First-principles data

NaAgBeGeO4 [Pc], Li on Be's site by the study of a defect (r²SCAN, against HSE06's band edges, with one trapped carrier's self-interaction removed) => dopant's formation energy in mid-gap 0.47 eV